Simulation summary

compound	symmetry	functional	mean Bader atomic volume of zirconium [Å³]	mean Bader atomic volume of indium [Å³]	mean Bader atomic volume of bismuth [Å³]
tetragonal Zr4InBi2	I-42d	r²SCAN	18.4	29.6	32.7